Computed values

Within r2SCAN with HSE06 band edges, S on N's site in Hf3O3N2 [Cm] (site 2a at 0.62 0 0.69, in the growth that favours it most) is found to have a defect formation energy at the valence band maximum (q = 0) of 3.65 eV, a defect formation energy at the valence band maximum (q = -1) of 7.74 eV, a defect formation energy at the valence band maximum (q = -2) of 11.36 eV and a defect formation energy at the valence band maximum (q = -3) of 15.86 eV.
O vacancy in Tl2Pb(SeO4)2 [R-3m] (site 6c at 0 0 0.32, in equilibrium with the phases into which the crystal would decompose) was studied in r2SCAN+rVV10 with HSE06 band edges (remark: further charges may be stable; The perfect crystal gains by a distortion that a defect or a carrier set off in another calculation, so it is probably unstable at 0 K, and these numbers are for the undistorted form), where its defect formation energy at the valence band maximum (q = +2) equals -1.91 eV, its defect formation energy at the valence band maximum (q = +1) equals -0.33 eV and its defect formation energy at the valence band maximum (q = 0) equals -0.05 eV.
Within r2SCAN+rVV10 with HSE06 band edges, a Sr-on-Ag substitution in CaAgSbTe3 [P21/m, No. 11] (in the growth limit that most favours this defect) is found to have a defect formation energy at the valence band maximum (q = +1) of 1.37 eV and a defect formation energy at the valence band maximum (q = -1) of 3.32 eV.
A Cl-on-O substitution in tetragonal YNbO4 [I41/a, No. 88] (in the growth limit that most favours this defect) was studied in r2SCAN with HSE06 band edges, where its defect formation energy at the valence band maximum (q = 0) equals 2.41 eV and its defect formation energy at the valence band maximum (q = -1) equals 6.85 eV.
Within r2SCAN+rVV10 with HSE06 band edges, a Cu vacancy in Cu2CdSnTeSe3 [Cm, No. 8] (in the growth limit that most favours this defect) is found to have a defect formation energy at the valence band maximum (q = 0) of 0.53 eV and a defect formation energy at the valence band maximum (q = -1) of 0.57 eV.
Within r2SCAN with HSE06 band edges, interstitial Ge in PtIn6Ge2O9 [Fm-3m] (in the growth that favours it most) (remark: further charges may be stable) is found to have a defect formation energy at the valence band maximum (q = +2) of 2.02 eV, a defect formation energy at the valence band maximum (q = +1) of 3.82 eV and a defect formation energy at the valence band maximum (q = 0) of 5.38 eV.
Within r2SCAN with HSE06 band edges, a Ga-on-Al substitution in Al2(CN2)3 [R-3c, No. 167] (reservoirs: phases into which the host would decompose) is found to have a defect formation energy at the valence band maximum (q = 0) of 0.62 eV, a defect formation energy at the valence band maximum (q = -1) of 4.80 eV and a defect formation energy at the valence band maximum (q = -2) of 9.51 eV.
Within r2SCAN with HSE06 band edges, Ti on Ta's site in M-YTaO4 [C2/c] (in the growth that favours it most) (remark: further charges may be stable) is found to have a defect formation energy at the valence band maximum (q = +1) of 0.83 eV, a defect formation energy at the valence band maximum (q = 0) of 1.49 eV, a defect formation energy at the valence band maximum (q = -1) of 2.62 eV and a defect formation energy at the valence band maximum (q = -2) of 7.83 eV.
Interstitial Mg in Mg2VN3 [Cmc21, No. 36] (in the growth limit that most favours this defect) was studied in r2SCAN with HSE06 band edges (remark: further charges may be stable), where its defect formation energy at the valence band maximum (q = +2) equals -1.89 eV and its defect formation energy at the valence band maximum (q = +1) equals 0.21 eV.
Within r2SCAN with HSE06 band edges, a B vacancy in aragonite-type PrBO3 (in the growth limit that most favours this defect) is found to have a defect formation energy at the valence band maximum (q = +2) of -0.01 eV, a defect formation energy at the valence band maximum (q = +1) of 0.77 eV, a defect formation energy at the valence band maximum (q = 0) of 3.27 eV, a defect formation energy at the valence band maximum (q = -1) of 5.34 eV, a defect formation energy at the valence band maximum (q = -2) of 8.12 eV and a defect formation energy at the valence band maximum (q = -3) of 11.06 eV.
B on Te's site in alpha-GeTe [R3m] (in the growth that favours it most) was studied in r2SCAN+rVV10 with HSE06 band edges, where its defect formation energy at the valence band maximum (q = 0) equals 3.13 eV, its defect formation energy at the valence band maximum (q = -1) equals 3.13 eV, its defect formation energy at the valence band maximum (q = -2) equals 3.13 eV and its defect formation energy at the valence band maximum (q = -3) equals 3.14 eV.
A Mo vacancy in WMoSe2S2 [P-6m2, No. 187] (in the growth limit that most favours this defect) was studied in r2SCAN+rVV10 with HSE06 band edges (remark: further charges may be stable), where its defect formation energy at the valence band maximum (q = -1) equals 4.29 eV and its defect formation energy at the valence band maximum (q = -3) equals 7.44 eV.
Fe on Ga's site in GaAl2Sb3 [Cc] (in the growth that favours it most) was studied in r2SCAN+rVV10 with HSE06 band edges, where its defect formation energy at the valence band maximum (q = 0) equals 1.45 eV, its defect formation energy at the valence band maximum (q = -1) equals 2.01 eV, its defect formation energy at the valence band maximum (q = -2) equals 3.39 eV and its defect formation energy at the valence band maximum (q = -3) equals 5.72 eV.
Within r2SCAN with HSE06 band edges, an O vacancy in MgSn2O3 [Pnma, No. 62] (4c site (0.09, 0.25, 0.05), most favorable growth conditions for this defect) (remark: further charges may be stable) is found to have a defect formation energy at the valence band maximum (q = +2) of 0.87 eV, a defect formation energy at the valence band maximum (q = +1) of 1.18 eV and a defect formation energy at the valence band maximum (q = 0) of 1.74 eV.
A Ho-on-Na substitution in NaErS2 [R-3m, No. 166] (in the growth limit that most favours this defect) was studied in r2SCAN with HSE06 band edges (remark: further charges may be stable), where its defect formation energy at the valence band maximum (q = +2) equals -5.21 eV, its defect formation energy at the valence band maximum (q = +1) equals -2.16 eV and its defect formation energy at the valence band maximum (q = 0) equals 1.04 eV.
Within r2SCAN+rVV10 with HSE06 band edges, a Sb vacancy in ordered Sb2Se1.5S1.5 [Pmc21, No. 26] (2b position, fractional coordinates 0.5, 0.42, 0.94, optimal growth conditions for forming the defect) (remark: further charges may be stable) is found to have a defect formation energy at the valence band maximum (q = +1) of 0.38 eV, a defect formation energy at the valence band maximum (q = 0) of 1.56 eV, a defect formation energy at the valence band maximum (q = -1) of 1.96 eV, a defect formation energy at the valence band maximum (q = -2) of 2.77 eV and a defect formation energy at the valence band maximum (q = -3) of 2.85 eV.